Computed values

Q: What does PBEsol give for SnRhTe in P2_1/c, #14?
A: The unit cell volume (Z = 4) is 264.1 Å³.

Task: estimate the WC result for ZnCu2CaBa2O6 in P4/mmm, #123.
Answer: unit cell volume (Z = 1) 183.5 Å³ and volume per atom 15.29 Å³

Q: What does PBEsol give for Ta4ZrHf2N8 in P2/m, #10?
A: The cell volume V is 170.7 Å³ and the number of atoms in the cell is 15.

Task: estimate the r²SCAN+D4 result for vanadium pentoxide in C2/m, #12.
Answer: volume of the unit cell (Z = 16) 1613 Å³ and volume per atom 14.40 Å³

Q: What does r²SCAN+D3(BJ) give for SnSr2I6 in R-3m, #166?
A: The cell volume V (hexagonal axes, 27 atoms) is 1196 Å³.

Task: estimate the PBE+U result for NiMnCoO4 in Imma, #74.
Answer: volume of the unit cell 294.3 Å³ and number of formula units Z 4

Q: What does PBEsol give for Fe4Pd in C2/m, #12 (remark: doubtful: it relaxed to a cell whose proportions differ from the given one's by over 8%)?
A: The conventional cell volume is 120.4 Å³, the number of formula units Z is 2 and the volume per atom is 12.04 Å³.

Task: estimate the r2SCAN result for Al2RuW in Cmcm, #63.
Answer: cell volume 230.5 Å³ and number of formula units Z 4